RbAuF4 (space group Immm) | WC | unit-cell volume 406.1 Å³ | number of atoms in the cell 24 | volume per atom 16.92 Å³
LiZn8GaSe2S8 (space group P2_1, #4) | r²SCAN | unit-cell volume (Z = 2) 808.8 Å³ | volume per atom 20.22 Å³
VAg2 (space group Cmcm, #63) | GGA-PBEsol (remark: not the ground state) | unit-cell volume 188.7 Å³ | number of formula units Z 4 | volume per atom 15.73 Å³
CaCl2-type CaBr2 (space group Pnnm, #58) | r²SCAN | unit-cell volume (Z = 2) 198.4 Å³ | volume per atom 33.07 Å³
Ba2TiOS3 (space group Immm, #71) | GGA-PBEsol | unit-cell volume (14 atoms) 305.0 Å³ | volume per atom 21.79 Å³
Ba2Pt3 (space group P-3m1, #164) | PET-OMat-S (machine-learned potential) | unit-cell volume (Z = 1) 180.0 Å³
Li2MnS2 (space group P-3m1, #164) | r²SCAN | unit-cell volume (5 atoms) 80.35 Å³
GdTb(PO4)2 (space group I-4m2, #119) | r²SCAN | unit-cell volume (Z = 2) 293.8 Å³